At the EAM (force field) level, Cu shows a volume of the unit cell (4 atoms) of 47.24 Å³.